Calculated properties

r2SCAN shifted to the HSE06 gap run on BiClO3Se (Pnma) finished: optical absorption edge at 1 μm⁻¹ (direct transitions only) = 5.13 eV, theoretical blueshift of the absorption onset from the bandgap = 0.17 eV, optical absorption edge at 10 μm⁻¹ (direct transitions only) = 5.20 eV, absorption coefficient at 589 nm from direct transitions = 0.00 per μm, photovoltaic efficiency limit of a 0.5 μm film from direct optical transitions = 0.0 %
r2SCAN+rVV10 shifted to the HSE06 gap run on PtC10N2H10Cl2 (P-1) finished: optical absorption edge at 1 μm⁻¹ (direct transitions only) = 3.88 eV, theoretical blueshift of the absorption onset from the bandgap = 0.26 eV, optical absorption edge at 10 μm⁻¹ (direct transitions only) = 4.15 eV, absorption coefficient at 589 nm from direct transitions = 0.00 per μm, photovoltaic efficiency limit of a 0.5 μm film from direct optical transitions = 0.3 %
r2SCAN+U shifted to the HSE06 gap run on Ca4CoO14Si4Zn (P-4) finished: optical absorption edge at 1 μm⁻¹ (direct transitions only) = 5.09 eV, theoretical blueshift of the absorption onset from the bandgap = 0.67 eV, optical absorption edge at 10 μm⁻¹ (direct transitions only) = 6.67 eV, absorption coefficient at 589 nm from direct transitions = 0.00 per μm, photovoltaic efficiency limit of a 0.5 μm film from direct optical transitions = 0.0 %
r2SCAN+U shifted to the HSE06 gap run on F7O5V4 (P1) finished: optical absorption edge at 1 μm⁻¹ (direct transitions only) = 3.16 eV, theoretical blueshift of the absorption onset from the bandgap = 0.11 eV, optical absorption edge at 10 μm⁻¹ (direct transitions only) = 3.69 eV, absorption coefficient at 589 nm from direct transitions = 0.00 per μm, photovoltaic efficiency limit of a 0.5 μm film from direct optical transitions = 2.4 %
r2SCAN shifted to the HSE06 gap run on K2MoO3S (C2/m) finished: optical absorption edge at 1 μm⁻¹ (direct transitions only) = 4.15 eV, theoretical blueshift of the absorption onset from the bandgap = 0.12 eV, optical absorption edge at 10 μm⁻¹ (direct transitions only) = 4.29 eV, absorption coefficient at 589 nm from direct transitions = 0.00 per μm, photovoltaic efficiency limit of a 0.5 μm film from direct optical transitions = 0.0 %
r2SCAN shifted to the HSE06 gap run on RbTlGa2F8 (I-4) finished: optical absorption edge at 1 μm⁻¹ (direct transitions only) = 6.32 eV, theoretical blueshift of the absorption onset from the bandgap = 0.10 eV, optical absorption edge at 10 μm⁻¹ (direct transitions only) = 6.33 eV, absorption coefficient at 589 nm from direct transitions = 0.00 per μm, photovoltaic efficiency limit of a 0.5 μm film from direct optical transitions = 0.0 %
r2SCAN shifted to the HSE06 gap run on RbLiGeF6 (P312) finished: optical absorption edge at 1 μm⁻¹ (direct transitions only) = 9.10 eV, theoretical blueshift of the absorption onset from the bandgap = 0.39 eV, optical absorption edge at 10 μm⁻¹ (direct transitions only) = 9.48 eV, absorption coefficient at 589 nm from direct transitions = 0.00 per μm, photovoltaic efficiency limit of a 0.5 μm film from direct optical transitions = 0.0 %
r2SCAN shifted to the HSE06 gap run on La2O9Ti3 (P-1) finished: optical absorption edge at 1 μm⁻¹ (direct transitions only) = 4.56 eV, theoretical blueshift of the absorption onset from the bandgap = 0.32 eV, optical absorption edge at 10 μm⁻¹ (direct transitions only) = 5.04 eV, absorption coefficient at 589 nm from direct transitions = 0.00 per μm, photovoltaic efficiency limit of a 0.5 μm film from direct optical transitions = 0.0 %
r2SCAN shifted to the HSE06 gap run on AlCsF6K2 (P2_1/c) finished: optical absorption edge at 1 μm⁻¹ (direct transitions only) = 8.79 eV, theoretical blueshift of the absorption onset from the bandgap = 0.45 eV, optical absorption edge at 10 μm⁻¹ (direct transitions only) = 9.68 eV, absorption coefficient at 589 nm from direct transitions = 0.00 per μm, photovoltaic efficiency limit of a 0.5 μm film from direct optical transitions = 0.0 %
r2SCAN shifted to the HSE06 gap run on Zr5Ti7O24 (P2) finished: optical absorption edge at 1 μm⁻¹ (direct transitions only) = 4.71 eV, theoretical blueshift of the absorption onset from the bandgap = 0.19 eV, optical absorption edge at 10 μm⁻¹ (direct transitions only) = 4.93 eV, absorption coefficient at 589 nm from direct transitions = 0.00 per μm, photovoltaic efficiency limit of a 0.5 μm film from direct optical transitions = 0.0 %
r2SCAN shifted to the HSE06 gap run on AmNbO6Sr2 (P2_1/c) finished: optical absorption edge at 1 μm⁻¹ (direct transitions only) = 2.81 eV, theoretical blueshift of the absorption onset from the bandgap = 0.06 eV, optical absorption edge at 10 μm⁻¹ (direct transitions only) = 2.99 eV, absorption coefficient at 589 nm from direct transitions = 0.00 per μm, photovoltaic efficiency limit of a 0.5 μm film from direct optical transitions = 5.9 %
r2SCAN shifted to the HSE06 gap run on SrBi2O3(TeO3) (R3) finished: optical absorption edge at 1 μm⁻¹ (direct transitions only) = 4.06 eV, theoretical blueshift of the absorption onset from the bandgap = 0.34 eV, optical absorption edge at 10 μm⁻¹ (direct transitions only) = 4.07 eV, absorption coefficient at 589 nm from direct transitions = 0.00 per μm, photovoltaic efficiency limit of a 0.5 μm film from direct optical transitions = 0.0 %
r2SCAN shifted to the HSE06 gap run on SrAl4S7 (Pmn21) finished: optical absorption edge at 1 μm⁻¹ (direct transitions only) = 4.77 eV, theoretical blueshift of the absorption onset from the bandgap = 0.36 eV, optical absorption edge at 10 μm⁻¹ (direct transitions only) = 5.10 eV, absorption coefficient at 589 nm from direct transitions = 0.00 per μm, photovoltaic efficiency limit of a 0.5 μm film from direct optical transitions = 0.0 %
r2SCAN shifted to the HSE06 gap with spin–orbit coupling run on PbZnBr4 (I41/amd) finished: optical absorption edge at 1 μm⁻¹ (direct transitions only) = 3.47 eV, theoretical blueshift of the absorption onset from the bandgap = 0.01 eV, optical absorption edge at 10 μm⁻¹ (direct transitions only) = 3.58 eV, absorption coefficient at 589 nm from direct transitions = 0.00 per μm, photovoltaic efficiency limit of a 0.5 μm film from direct optical transitions = 1.4 %
r2SCAN shifted to the HSE06 gap run on B2O6TiZn (P2_1/c) finished: optical absorption edge at 1 μm⁻¹ (direct transitions only) = 4.50 eV, theoretical blueshift of the absorption onset from the bandgap = 0.11 eV, optical absorption edge at 10 μm⁻¹ (direct transitions only) = 4.66 eV, absorption coefficient at 589 nm from direct transitions = 0.00 per μm, photovoltaic efficiency limit of a 0.5 μm film from direct optical transitions = 0.0 %
r2SCAN+rVV10 shifted to the HSE06 gap run on Cl8CsInZn2 (R-3) finished: optical absorption edge at 1 μm⁻¹ (direct transitions only) = 4.11 eV, theoretical blueshift of the absorption onset from the bandgap = 0.17 eV, optical absorption edge at 10 μm⁻¹ (direct transitions only) = 4.94 eV, absorption coefficient at 589 nm from direct transitions = 0.00 per μm, photovoltaic efficiency limit of a 0.5 μm film from direct optical transitions = 0.0 %